Computed values

At the RPA+ on HSE06's orbitals level, B migration by the vacancy mechanism in SiC (4H, on C's site, paired with a vacancy of C, charge +1) (remark: this method missed its lab check) shows a migration barrier in the (0 0 1) plane of 5.25 eV.
At the RPA+ on HSE06's orbitals level, vacancy-assisted diffusion of substitutional F on O sites in In₂O₃ (bixbyite, charge state +3) (remark: The guest and the vacancy have formal charges of one sign, so they may repel, and be kept together only by the definition; this method missed its lab check) shows a three-dimensional diffusion barrier of 1.06 eV.
At the DFT-r2SCAN level, Alᵢ diffusion in ZnO (wurtzite, charge state +3) (remark: In r2SCAN a form with the displaced host atom further from the guest, or the host further rearranged, lies up to 0.3 eV below the lowest compact form; this method missed its lab check) shows a migration barrier in the (0 0 1) plane of 1.61 eV.
At the RPA+ on HSE06's orbitals level, Asᵢ diffusion in InP (zinc-blende, charge state +1) (remark: The lowest form's or the saddle's largest moves, in the smaller cell and then in HSE06, add up to over 0.8 Å, so HSE06's value is less sure) shows a three-dimensional diffusion barrier of 0.63 eV.
At the DFT-r2SCAN level, Auᵢ diffusion in BAs (zinc-blende, charge state -1) (remark: this method missed its lab check) shows a migration barrier in the (1 1 1̄) plane of 1.71 eV.
At the r2SCAN on a learned potential's paths level, Sc migration by the interstitial mechanism in Sc3SnC (Pm-3m) (path: the easiest) shows an E_mig of 0.54 eV.
According to RPA+ on HSE06's orbitals, vacancy-assisted diffusion of substitutional Cl on Se sites in WSe₂ (bulk 2H, charge state +1) (remark: The program warned of gap_may_close; this method missed its lab check) has a migration barrier in the (0 0 1) plane of 3.11 eV.
At the DFT-r2SCAN level, Naᵢ diffusion in GaSb (zinc-blende, charge state +1) shows a three-dimensional diffusion barrier of 0.94 eV.
At the RPA+ on r2SCAN's orbitals level, Naᵢ diffusion in Ga₂O₃ (β-phase, charge state +1) (remark: this method missed its lab check) shows a migration energy barrier in the [0 1 0] direction of 0.39 eV.
At the DFT-r2SCAN level, Fᵢ diffusion in TiO₂ (anatase, charge state -1) (remark: this method missed its lab check) shows a three-dimensional diffusion barrier of 0.16 eV.
According to r2SCAN on a learned potential's paths, N vacancy (V_N) diffusion in TaMoN (P4/nmm) (path: the easiest) has an E_mig of 3.13 eV.
According to DFT-HSE06, vacancy-assisted diffusion of substitutional N on O sites in MgO (rock-salt, charge state +1) (remark: this method missed its lab check) has a three-dimensional diffusion barrier of 2.46 eV.
At the DFT-r2SCAN level, interstitial vanadium diffusion in C (Fd3̄m) (diamond-cubic, charge state 0, unpaired electrons: 1) shows a three-dimensional migration energy of 2.11 eV.
According to DFT-r2SCAN, vacancy-assisted diffusion of substitutional Ge on Pt sites in Pt (Fm3̄m) (fcc) has a three-dimensional migration energy of 0.75 eV, an energy of the highest saddle point for an impurity jump of 0.13 eV, an activation energy for diffusion of 1.11 eV, a vacancy formation energy E_f of 0.58 eV and a solute–vacancy pair binding energy (negative = repulsive) of 0.22 eV.
According to RPA+ on HSE06's orbitals, Li migration by the interstitial mechanism in ZrO2 (monoclinic, charge +1) (remark: this method missed its lab check) has a migration barrier in the (1 0 0) plane of 1.18 eV.
According to DFT-r2SCAN, Br migration by the interstitial mechanism in CdTe (zinc-blende, charge +1) (remark: this method missed its lab check) has a three-dimensional diffusion barrier of 0.56 eV.
According to DFT-HSE06, Znᵢ diffusion in GaN (P6₃mc) (wurtzite, charge state +2) has a migration barrier in the (0 0 1) plane of 1.14 eV.
According to DFT-r2SCAN, Li vacancy (V_Li) diffusion in LiCl (rock-salt, charge state -1) has an E_mig for a single NN jump of 3.61 Å of 0.44 eV.
According to DFT-r2SCAN, N migration by the vacancy mechanism in Al2O3 (C2/m) (θ-phase, on O's site, paired with a vacancy of O, charge +1) has an energy barrier for migration along [0 1 0] of 2.97 eV, an energy of the highest saddle point for an impurity jump of 2.57 eV, a (1 0 0) in-plane migration barrier (upper bound) of 3.48 eV and an upper bound on the 3D migration barrier of 3.68 eV.
At the RPA+ on r2SCAN's orbitals level, Ni migration by the interstitial mechanism in HfO2 (monoclinic, charge +2) (remark: At the highest saddle the closed shell isn't the lowest electronic state; If the spin changes on the way, to 2 unpaired electrons, the barrier in r2SCAN could be as low as 3.27 eV; If the spin changes on the way, to 2 unpaired electrons, the barrier in HSE06 could be as low as 3.10 eV; this method missed its lab check) shows a migration barrier in the (1 0 0) plane of 3.85 eV.
According to RPA+ on r2SCAN's orbitals, Brᵢ diffusion in AlN (wurtzite, charge state -1) (remark: r2SCAN's barrier changed by +0.30 eV from the smaller supercell to the larger, so it may not be converged in the cell's size; this method missed its lab check) has a migration barrier in the (0 0 1) plane of 1.38 eV.
According to r2SCAN+rVV10 on a learned potential's paths, Se vacancy (V_Se) diffusion in ZrSe₃ (P2₁/m) (path: the easiest) has an E_mig of 1.69 eV.
At the DFT-r2SCAN level, H migration by the interstitial mechanism in GaP (F-43m) (zinc-blende, charge -1) shows a three-dimensional migration energy of 0.96 eV.
At the RPA+ on HSE06's orbitals level, Kᵢ diffusion in ordered Si₀.₅Ge₀.₅ (ordered zinc-blende, charge state +1) shows a three-dimensional diffusion barrier of 1.51 eV.